r2SCAN+U gives monoclinic TlCa2PuBr8 (space group P2/m, #10) an electron occupation of the 6s subshell per thallium atom of 2.0, a band center ε_6s − E_VBM of occupied Tl states of -3.33 eV, an electron occupation of the 6p subshell per thallium atom of 0.8, an electron occupation of the 6d subshell per plutonium atom of 1.8, an electron occupation of the 5f subshell per plutonium atom of 5.2 and a band center ε_5f − E_VBM of occupied Pu states of -0.94 eV.
r²SCAN gives monoclinic Ra4CmIr3O12 (space group C2/m, #12) an electron occupation of the 2p subshell per oxygen atom of 5.0 and an occupied O 2p band centre relative to E_F of -3.91 eV.
r²SCAN predicts that triclinic Co5Ni2Rh2 (space group P-1, #2) has an electron occupation of the 3d subshell per cobalt atom of 7.7, an occupied Co 3d band centre relative to E_F of -2.97 eV, an electron occupation of the 3d subshell per nickel atom of 8.8, an occupied Ni 3d band centre relative to E_F of -2.31 eV, an electron occupation of the 4d subshell per rhodium atom of 8.4 and an occupied Rh 4d band centre relative to E_F of -3.17 eV.
r²SCAN gives PdPtCuIn (space group I-4m2) an electron occupation of the 4d subshell per palladium atom of 9.4, an occupied Pd 4d band centre relative to E_F of -3.12 eV, an electron occupation of the 5d subshell per platinum atom of 9.1, an occupied Pt 5d band centre relative to E_F of -3.25 eV, an electron occupation of the 3d subshell per copper atom of 9.8 and an occupied Cu 3d band centre relative to E_F of -2.50 eV.
r2SCAN+rVV10 gives triclinic C14H14Cl2HgN2O (space group P-1, #2) an electron occupation of the 2p subshell per carbon atom of 2.8, a band center ε_2p − E_VBM of occupied C states of -5.02 eV, an electron occupation of the 2p subshell per oxygen atom of 4.1, a band center ε_2p − E_VBM of occupied O states of -4.96 eV, an electron occupation of the 3p subshell per chlorine atom of 5.6 and a band center ε_3p − E_VBM of occupied Cl states of -1.53 eV.
r²SCAN gives tetragonal W2Ru5GaB2 (space group P4/mbm, #127) an electron occupation of the 4p subshell per gallium atom of 2.2, an occupied Ga 4p band centre relative to E_F of -4.13 eV, an electron occupation of the 2p subshell per boron atom of 2.4 and an occupied B 2p band centre relative to E_F of -5.08 eV.
r²SCAN predicts that monoclinic Zn6Ga2Al (space group C2/m, #12) has an electron occupation of the 3d subshell per zinc atom of 10, an occupied Zn 3d band centre relative to E_F of -7.91 eV, an electron occupation of the 4s subshell per gallium atom of 1.3, an occupied Ga 4s band centre relative to E_F of -5.69 eV, an electron occupation of the 4p subshell per gallium atom of 2.3 and an occupied Ga 4p band centre relative to E_F of -4.02 eV.
r²SCAN gives La3NiPt2 (space group Pnma) an electron occupation of the 5d subshell per lanthanum atom of 2.1, an occupied La 5d band centre relative to E_F of -2.41 eV, an electron occupation of the 4f subshell per lanthanum atom of 0.2, an occupied La 4f band centre relative to E_F of -2.26 eV, an electron occupation of the 3d subshell per nickel atom of 8.9 and an occupied Ni 3d band centre relative to E_F of -1.72 eV.
r2SCAN+U gives K2BaFeO4 (space group I-4) an electron occupation of the 2p subshell per oxygen atom of 5.2 and a band center ε_2p − E_VBM of occupied O states of -1.53 eV.
r²SCAN gives LaNi2GaGe (space group P4/nmm) an electron occupation of the 5d subshell per lanthanum atom of 2.2, an occupied La 5d band centre relative to E_F of -2.62 eV, an electron occupation of the 4f subshell per lanthanum atom of 0.2, an occupied La 4f band centre relative to E_F of -1.74 eV, an electron occupation of the 3d subshell per nickel atom of 8.9 and an occupied Ni 3d band centre relative to E_F of -1.84 eV.
r2SCAN+rVV10 gives triclinic C8H18Cl2N2PtS2 (space group P-1, #2) an electron occupation of the 2p subshell per nitrogen atom of 3.9, a band center ε_2p − E_VBM of occupied N states of -5.98 eV, an electron occupation of the 1s subshell per hydrogen atom of 0.6, a band center ε_1s − E_VBM of occupied H states of -5.84 eV, an electron occupation of the 5d subshell per platinum atom of 8.5 and a band center ε_5d − E_VBM of occupied Pt states of -1.74 eV.
r²SCAN gives BaAg2In10 (space group Fmmm) an electron occupation of the 5p subshell per barium atom of 6.0, an occupied Ba 5p band centre relative to E_F of -14.23 eV, an electron occupation of the 4d subshell per silver atom of 9.8, an occupied Ag 4d band centre relative to E_F of -5.33 eV, an electron occupation of the 5s subshell per indium atom of 1.3 and an occupied In 5s band centre relative to E_F of -4.97 eV.
r2SCAN+U gives trigonal RbMnPuCl6 (space group P-31c, #163) an electron occupation of the 4p subshell per rubidium atom of 6.0, a band center ε_4p − E_VBM of occupied Rb states of -9.95 eV, an electron occupation of the 3d subshell per manganese atom of 5.2, a band center ε_3d − E_VBM of occupied Mn states of -3.38 eV, an electron occupation of the 6d subshell per plutonium atom of 1.7 and an electron occupation of the 5f subshell per plutonium atom of 5.2.
r²SCAN gives Cu12ZnGe3 (space group P4/mmm) an electron occupation of the 3d subshell per copper atom of 9.8, an occupied Cu 3d band centre relative to E_F of -3.36 eV, an electron occupation of the 3d subshell per zinc atom of 10, an occupied Zn 3d band centre relative to E_F of -7.72 eV, an electron occupation of the 4s subshell per germanium atom of 1.6 and an occupied Ge 4s band centre relative to E_F of -9.09 eV.
r²SCAN gives CaZr2Zn3 (space group P4/mmm) an electron occupation of the 4d subshell per zirconium atom of 3.6, an occupied Zr 4d band centre relative to E_F of -1.69 eV, an electron occupation of the 3d subshell per zinc atom of 9.9 and an occupied Zn 3d band centre relative to E_F of -7.30 eV.
r²SCAN gives monoclinic La2Zn2Ge (space group C2/m, #12) an electron occupation of the 5d subshell per lanthanum atom of 2.5, an occupied La 5d band centre relative to E_F of -1.86 eV, an electron occupation of the 4f subshell per lanthanum atom of 0.2, an occupied La 4f band centre relative to E_F of -1.40 eV, an electron occupation of the 3d subshell per zinc atom of 9.9 and an occupied Zn 3d band centre relative to E_F of -7.38 eV.
r²SCAN gives hexagonal Pa2ZnAl3 (space group P63/mmc, #194) an electron occupation of the 3p subshell per aluminum atom of 2.0 and an occupied Al 3p band centre relative to E_F of -3.15 eV.
r²SCAN gives trigonal Na2CoCuH6 (space group P-3m1, #164) an electron occupation of the 3d subshell per cobalt atom of 8.0, a band center ε_3d − E_VBM of occupied Co states of -1.80 eV, an electron occupation of the 3d subshell per copper atom of 9.8, a band center ε_3d − E_VBM of occupied Cu states of -1.93 eV, an electron occupation of the 1s subshell per hydrogen atom of 1.3 and a band center ε_1s − E_VBM of occupied H states of -4.49 eV.
r²SCAN predicts that orthorhombic BaTeO3 (space group Pnma, #62) has an electron occupation of the 5p subshell per barium atom of 5.9, a band center ε_5p − E_VBM of occupied Ba states of -10.66 eV, an electron occupation of the 5s subshell per tellurium atom of 1.3, a band center ε_5s − E_VBM of occupied Te states of -7.92 eV, an electron occupation of the 5p subshell per tellurium atom of 2.0 and a band center ε_5p − E_VBM of occupied Te states of -3.88 eV.
r²SCAN gives rhombohedral Mg2Ni3In2 (space group R-3m, #166) an electron occupation of the 3d subshell per nickel atom of 9.1, an occupied Ni 3d band centre relative to E_F of -1.55 eV, an electron occupation of the 5s subshell per indium atom of 1.2, an occupied In 5s band centre relative to E_F of -5.99 eV, an electron occupation of the 5p subshell per indium atom of 2.5 and an occupied In 5p band centre relative to E_F of -3.15 eV.
r²SCAN predicts that RhSbS3 (space group Pnma) has an electron occupation of the 4d subshell per rhodium atom of 7.8, a band center ε_4d − E_VBM of occupied Rh states of -2.78 eV, an electron occupation of the 5s subshell per antimony atom of 1.8, a band center ε_5s − E_VBM of occupied Sb states of -8.71 eV, an electron occupation of the 5p subshell per antimony atom of 2.4 and an electron occupation of the 3p subshell per sulfur atom of 4.5.
r²SCAN gives MgRh2Ga (space group Fm-3m) an electron occupation of the 4d subshell per rhodium atom of 8.6, an occupied Rh 4d band centre relative to E_F of -2.24 eV, an electron occupation of the 4s subshell per gallium atom of 1.2, an occupied Ga 4s band centre relative to E_F of -7.13 eV, an electron occupation of the 4p subshell per gallium atom of 2.4 and an occupied Ga 4p band centre relative to E_F of -3.53 eV.
r²SCAN gives ScZr2AgN (space group P4/mmm) an electron occupation of the 2p subshell per nitrogen atom of 4.1 and an occupied N 2p band centre relative to E_F of -4.79 eV.
r²SCAN gives trigonal KCoZnH6 (space group P312, #149) an electron occupation of the 3p subshell per potassium atom of 6.0, a band center ε_3p − E_VBM of occupied K states of -13.46 eV, an electron occupation of the 3d subshell per cobalt atom of 8.0, a band center ε_3d − E_VBM of occupied Co states of -0.90 eV, an electron occupation of the 3d subshell per zinc atom of 10 and a band center ε_3d − E_VBM of occupied Zn states of -6.08 eV.
r2SCAN+rVV10 gives monoclinic Tl2TeSe4 (space group C2/m, #12) an electron occupation of the 6s subshell per thallium atom of 1.9, a band center ε_6s − E_VBM of occupied Tl states of -4.76 eV, an electron occupation of the 6p subshell per thallium atom of 1.0, an electron occupation of the 5s subshell per tellurium atom of 1.9, a band center ε_5s − E_VBM of occupied Te states of -10.93 eV and an electron occupation of the 5p subshell per tellurium atom of 3.7.
r2SCAN+rVV10 predicts that monoclinic C2H8Cl5Hg2N (space group P21/c, #14) has an electron occupation of the 2p subshell per nitrogen atom of 3.5, a band center ε_2p − E_VBM of occupied N states of -7.08 eV, an electron occupation of the 1s subshell per hydrogen atom of 0.6, a band center ε_1s − E_VBM of occupied H states of -5.38 eV, an electron occupation of the 5d subshell per mercury atom of 9.9 and a band center ε_5d − E_VBM of occupied Hg states of -5.31 eV.
r²SCAN gives orthorhombic LaAuSn2 (space group Immm, #71) an electron occupation of the 5s subshell per tin atom of 1.5, an occupied Sn 5s band centre relative to E_F of -7.76 eV, an electron occupation of the 5p subshell per tin atom of 2.8 and an occupied Sn 5p band centre relative to E_F of -3.19 eV.
r²SCAN predicts that orthorhombic LiTlNpS3 (space group Cmcm, #63) has an electron occupation of the 6s subshell per thallium atom of 1.9, a band center ε_6s − E_VBM of occupied Tl states of -4.27 eV, an electron occupation of the 6p subshell per thallium atom of 0.8, an electron occupation of the 6d subshell per neptunium atom of 2.3, an electron occupation of the 5f subshell per neptunium atom of 3.9 and a band center ε_5f − E_VBM of occupied Np states of -0.91 eV.
r²SCAN predicts that CuSnSeF (space group P4/nmm) has an electron occupation of the 4p subshell per selenium atom of 4.8, a band center ε_4p − E_VBM of occupied Se states of -3.75 eV, an electron occupation of the 2p subshell per fluorine atom of 5.6 and a band center ε_2p − E_VBM of occupied F states of -6.43 eV.
r²SCAN gives orthorhombic Sr5ZrTi4O15 (space group Cmmm, #65) an electron occupation of the 4d subshell per zirconium atom of 1.8, a band center ε_4d − E_VBM of occupied Zr states of -3.54 eV, an electron occupation of the 3d subshell per titanium atom of 2.0, a band center ε_3d − E_VBM of occupied Ti states of -3.31 eV, an electron occupation of the 2p subshell per oxygen atom of 5.1 and a band center ε_2p − E_VBM of occupied O states of -2.24 eV.
r²SCAN predicts that trigonal Ba3MgTc2O9 (space group P-3m1, #164) has an electron occupation of the 5p subshell per barium atom of 5.9, a band center ε_5p − E_VBM of occupied Ba states of -11.73 eV, an electron occupation of the 4d subshell per technetium atom of 4.6, a band center ε_4d − E_VBM of occupied Tc states of -4.48 eV, an electron occupation of the 2p subshell per oxygen atom of 5.1 and a band center ε_2p − E_VBM of occupied O states of -3.67 eV.
r2SCAN+U predicts that monoclinic Tl2InPuBr6 (space group P21/c, #14) has an electron occupation of the 6d subshell per plutonium atom of 1.9, an electron occupation of the 5f subshell per plutonium atom of 5.3, a band center ε_5f − E_VBM of occupied Pu states of -0.87 eV, an electron occupation of the 4p subshell per bromine atom of 5.3 and a band center ε_4p − E_VBM of occupied Br states of -2.30 eV.